Simulation summary

PET-OMAD-S (machine-learned potential) gives zirconium tantalum silicide (Zr7TaSi8) (Cm) (remark: without LO-TO splitting) a maximum zone-center phonon frequency (no LO-TO splitting) of 416 1/cm.